Computed values

| formula | symmetry | method | result |
|---|---|---|---|
| Mg2SiTe2Se2 | Fmm2 | r2SCAN | unit cell volume (28 atoms) 859.2 Å³ |
| K2BaP2O7 | R32 | r2SCAN | unit-cell volume (hexagonal axes) 631.1 Å³; number of formula units Z 3 |